{"compound": "Rh6PtNi", "space_group": "P-6m2, No. 187", "method": "PBEsol", "remark": "another spin order may be lower", "net moment [μB per formula unit]": 2.60}
{"compound": "SrNiAl4", "space_group": "Cmcm, No. 63", "method": "r2SCAN", "net moment [μB per formula unit]": 0.00}
{"compound": "WFe4", "space_group": "Fmmm", "method": "r2SCAN", "remark": "the magnetic order is undecided", "net moment [μB per formula unit]": 0.00}
{"compound": "Ni7Al", "space_group": "Fm-3m, No. 225", "method": "r2SCAN", "net moment [μB per formula unit]": 3.98}
{"compound": "Fe2Zn5", "space_group": "P4/mbm, No. 127", "method": "revTPSS", "remark": "the magnetic order is undecided", "net moment [μB per formula unit]": 3.13}
{"compound": "LaCoC2", "space_group": "Amm2, No. 38", "method": "PBE", "net moment [μB per formula unit]": 0.00}
{"compound": "TaFe2As3", "space_group": "Pmn21, No. 31", "method": "r2SCAN+rVV10", "net moment [μB per formula unit]": 0.69}
{"compound": "Cd3Sn2TeI4Br4", "space_group": "P3m1", "method": "r2SCAN+rVV10", "net moment [μB per formula unit]": 0.00}
{"compound": "Ti2VRh3As3", "space_group": "Imm2, No. 44", "method": "r2SCAN", "remark": "the magnetic order is undecided", "net moment [μB per formula unit]": 1.00}
{"compound": "K2SeBr6 (potassium hexabromoselenate)", "space_group": "P-3, No. 147", "method": "optB86b-vdW", "net moment [μB per formula unit]": 0.00}
{"compound": "Mn2Sb (dimanganese antimonide)", "space_group": "P4/nmm, No. 129", "method": "PBEsol", "remark": "not the ground state", "net moment [μB per formula unit]": 4.83}
{"compound": "Ga4GeBi2Se", "space_group": "I-42m, No. 121", "method": "r2SCAN+rVV10", "net moment [μB per formula unit]": 0.00}
{"compound": "CuMo3Te4", "space_group": "P-1, No. 2", "method": "r2SCAN+rVV10", "net moment [μB per formula unit]": 0.00}
{"compound": "NbV2MoO6", "space_group": "R3, No. 146", "method": "PBE", "remark": "doubtful; another spin order may be lower", "net moment [μB per formula unit]": 2.97}
{"compound": "alpha-Sr2CrO4", "method": "r2SCAN", "remark": "other calculations of this phase find no net moment", "net moment [μB per formula unit]": 2.00}
{"compound": "Co5Mo3", "space_group": "P4/mmm, No. 123", "method": "r2SCAN", "remark": "another spin order may be lower", "net moment [μB per formula unit]": 4.55}
{"compound": "Ag3PbS4", "space_group": "I-42m", "method": "r2SCAN+rVV10", "net moment [μB per formula unit]": 0.00}
{"compound": "PbSb2O6-type strontium metaantimonate", "space_group": "P-31m, No. 162", "method": "r2SCAN+rVV10", "net moment [μB per formula unit]": 0.00}
{"compound": "LiCu2BP2O8(OH)2", "space_group": "C2/c", "method": "r2SCAN", "net moment [μB per formula unit]": 2.00}
{"compound": "Ga3AlSb4", "space_group": "P-43m, No. 215", "method": "r2SCAN+rVV10", "net moment [μB per formula unit]": 0.00}
{"compound": "Rb2CuHgBr6", "space_group": "P1, No. 1", "method": "r2SCAN+rVV10", "net moment [μB per formula unit]": 0.00}
{"compound": "KTiF2Br2", "space_group": "P4/mmm, No. 123", "method": "HSE06", "remark": "another spin order may be lower", "net moment [μB per formula unit]": 1.00}
{"compound": "Mn2Fe3F15", "space_group": "C2/c, No. 15", "method": "r2SCAN+U", "net moment [μB per formula unit]": 8.0}
{"compound": "Tm3InO", "space_group": "Pm-3m, No. 221", "method": "r2SCAN+rVV10", "remark": "4f moments left out", "net moment [μB per formula unit]": 0.00}